Computed values

C2/c Cu6Sn5(001) on F-43m SiC(110) was studied in r2SCAN+rVV10 (remark: this method failed a lab check: work of separation), where its ideal work of separation equals 2.30 J/m2. a Ni (111) coating on Y₂SiO₅ (001) was studied in r2SCAN+rVV10 (remark: this method failed a lab check: a work of adhesion's change between two substrates), where its ideal work of separation equals 1.16 J/m2, its Wad (capped at 2γ_metal) equals 1.16 J/m2 and its Young's contact angle equals 122 degrees. an Al (111) coating on SrVO₃ (110) was studied in r2SCAN+rVV10 (remark: this method failed its lab check), where its ideal work of separation equals 1.27 J/m2, its Wad (capped at 2γ_metal) equals 1.27 J/m2 and its Young's contact angle equals 76 degrees. Within r2SCAN+rVV10, Ba₂SnO₄ (001) (I4/mmm)/PbS (100) (Fm3̄m) is found to have an ideal work of separation of 0.88 J/m2, a shortest interfacial contact distance of 2.69 Å and an interface dipole Δ of -2.06 eV. a Sb (0001) coating on tungsten carbide-type TaN (101̄0) was studied in r2SCAN+rVV10, where its ideal work of separation equals 0.460 J/m2, its Wad (capped at 2γ_metal) equals 0.456 J/m2, its Young's contact angle equals 58.8 degrees and its interface spacing equals 2.92 Å. TmMg (110) (Pm3̄m)/BaMg₂Bi₂ (0001) (P3̄m1) was studied in r2SCAN+rVV10 (remark: this method failed a lab check: work of separation), where its ideal work of separation equals 1.21 J/m2. Within r2SCAN+rVV10, Fm-3m Cu(100) on Fd-3m Lu2Ti2O7(100) (remark: this method failed a lab check: work of separation) is found to have an ideal work of separation of 0.891 J/m2. Within r2SCAN+rVV10, Na₂S (111) (Fm3̄m)/MgF₂ (100) (P4₂/mnm), lattice match 2 is found to have an ideal work of separation of 0.238 J/m2, a shortest interfacial contact distance of 2.29 Å and an interface dipole Δ of -0.435 eV. Within r2SCAN+rVV10, a Pd (111) coating on NaCl (001) (remark: this method failed a lab check: a work of adhesion's change between two substrates) is found to have an ideal work of separation of 0.58 J/m2, a Wad (capped at 2γ_metal) of 0.58 J/m2 and a Young's contact angle of 134 degrees. RuB₂ (110) (Pmmn)/CaZn₂As₂ (0001) (P3̄m1), lattice match 4 was studied in r2SCAN+rVV10 (remark: this method failed a lab check: work of separation), where its ideal work of separation equals 1.32 J/m2. Pb(111) on Ti5Si3(10−10) (Mn5Si3 structure) was studied in r2SCAN+rVV10, where its ideal work of separation equals 1.47 J/m2, its Wad (capped at 2γ_metal) equals 0.93 J/m2, its Young's contact angle equals 0 degrees and its interface spacing equals 2.27 Å. Within r2SCAN+rVV10, Ga₂O₃ (100) (C2/m)/SnO₂ (101) (P4₂/mnm) is found to have a work of separation W_sep of 1.56 J/m2, a shortest interfacial contact distance of 1.87 Å and an interface dipole Δ of -0.57 eV. Within r2SCAN+rVV10, TiO₂ (101) (I4₁/amd)/SrSb₂O₆ (101̄1) (P3̄1m) is found to have an ideal work of separation of 1.89 J/m2, a shortest interfacial contact distance of 1.94 Å and an interface dipole Δ of 0.52 eV. P-62m TaN(10-10) on R-3c GaF3(10-11), fit 2 was studied in r2SCAN+rVV10 (remark: this method failed a lab check: work of separation), where its ideal work of separation equals 2.41 J/m2. Within r2SCAN+rVV10, P63mc ZnO(10-10) on Pnma Ca2Sn(100) is found to have an ideal work of separation of 1.86 J/m2, a shortest interfacial contact distance of 2.23 Å and an interface dipole Δ of 1.61 eV. GeO₂ (100) (P4₂/mnm)/HfO₂ (001) (P4₂/nmc), lattice match 2 was studied in r2SCAN+rVV10, where its ideal work of separation equals 2.07 J/m2, its shortest interfacial contact distance equals 1.80 Å and its interface dipole Δ equals 0.858 eV. AlInAs₂ (100) (P4̄m2) [zincblende (110)]/CuInSe₂ (110) (I4̄2d) was studied in r2SCAN+rVV10, where its work of separation W_sep equals 1.45 J/m2, its shortest interfacial contact distance equals 2.35 Å and its interface dipole Δ equals 0.02 eV. Within r2SCAN+rVV10, Sn (100) (I4₁/amd)/GeO₂ (110) (P4₂/mnm) (remark: this method failed a lab check: work of separation) is found to have an ideal work of separation of 1.03 J/m2. Within r2SCAN+rVV10, Pm-3m NiAl(110) on Fm-3m Li2Te(111) (remark: this method failed a lab check: work of separation) is found to have an ideal work of separation of 0.633 J/m2. NaO (101̄0) (P6̄2m)/NaF (100) (Fm3̄m) was studied in r2SCAN+rVV10, where its ideal work of separation equals 0.527 J/m2, its shortest interfacial contact distance equals 2.27 Å and its interface dipole Δ equals 0.416 eV. Within r2SCAN+rVV10, Hf₃Te₂ (001) (I4/mmm)/NbPd₃ (001) (I4/mmm) is found to have an ideal work of separation of 1.43 J/m2, a shortest interfacial contact distance of 2.54 Å and a ΔΦ (Hf₃Te₂ relative to NbPd₃) of -0.744 eV. BeS (110) (F4̄3m)/K₂PtS₂ (011) (Immm) was studied in r2SCAN+rVV10, where its ideal work of separation equals 0.290 J/m2, its shortest interfacial contact distance equals 3.15 Å and its interface dipole Δ equals 0.767 eV. Within r2SCAN+rVV10, Dy (101̄0) (P6₃/mmc)/NbP (103) (I4₁md) is found to have an ideal work of separation of 3.20 J/m2, a shortest interfacial contact distance of 2.69 Å and a ΔΦ (Dy relative to NbP) of -1.51 eV. Within r2SCAN+rVV10, Rh (110) (Fm3̄m)/WSi₂ (101) (I4/mmm), lattice match 3 is found to have an ideal work of separation of 4.94 J/m2, a shortest interfacial contact distance of 2.29 Å and a ΔΦ (Rh relative to WSi₂) of -0.594 eV.